rubidium hexabromouranate(V) in R-3 by r2SCAN+rVV10 → E_f -1.62 eV/atom
Hf₃NbV₈ in R3m by r2SCAN → E_f 0.02 eV/atom
NbAs₂Se₂ in R-3m by rev-vdW-DF2 → E_f -0.49 eV/atom
GePb₈C in R3m by MS2 (remark: doubtful: it includes the strain energy of another functional's geometry) → E_f 0.69 eV/atom